Calculations on Sb2OSeS [C2/m] with r2SCAN+rVV10 yield a monolayer electron affinity of 3.35 eV, a single-layer thickness (outermost atoms, center to center) of 3.54 angstrom, a d_interlayer (bulk) of 5.46 angstrom and a closest interlayer contact distance of 3.60 angstrom.
Calculations on ZrSnO3 [R-3] with r2SCAN+rVV10 yield a monolayer electron affinity of 2.42 eV, a single-layer thickness (outermost atoms, center to center) of 4.38 angstrom, a relaxation strain of the exfoliated layer of 0.0 %, a d_interlayer (bulk) of 6.76 angstrom and a closest interlayer contact distance of 3.91 angstrom.
With r2SCAN+rVV10, we obtain for monoclinic MnTi2S6 [C2/m] a monolayer electron affinity of 5.73 eV, a single-layer thickness (outermost atoms, center to center) of 2.84 angstrom, a relaxation strain of the exfoliated layer of 0.0 %, a d_interlayer (bulk) of 5.90 angstrom and a closest interlayer contact distance of 3.65 angstrom.